| Crystal | Symmetry | System | Method | Relative DMFT spectral weight of the magnetic ions at the poorer gap edge (taken as 0 for no gap or a gap set by a wide band) [%] |
|---|---|---|---|---|
| MnTcO$_{3}$ | R3c | double counting: following, kelvin: 600 | PBEsol+DMFT at 600 K | 65 |
| TlMoO$_{3}$ | P4mm | u: 3.2, double counting: following, kelvin: 600 | PBEsol+DMFT at 600 K with U = 3.2 eV | 0.0 |
| BaCo2Ge2 | I4/mmm | double counting: fixed, kelvin: 600 | PBEsol+DMFT at 600 K with a fixed double counting | 0.0 |
| VCo$_{3}$Ni | Cm | double counting: fixed, kelvin: 600 | PBEsol+DMFT at 600 K with a fixed double counting | 0.0 |
| KCo$_{2}$O$_{4}$ | C2/m | double counting: following, kelvin: 600 | PBEsol+DMFT at 600 K | 0.0 |
| Mn$_{4}$AsTe$_{3}$ | P$\bar{6}$m2 | double counting: following, kelvin: 600 | PBEsol+DMFT at 600 K | 0.0 |
| Mn$_{3}$Co$_{3}$B$_{2}$ | Amm2 | double counting: fixed, kelvin: 600 | PBEsol+DMFT at 600 K with a fixed double counting | 0.0 |
| TiSeI | P3m1 | double counting: following, kelvin: 600 | PBEsol+DMFT at 600 K | 0.0 |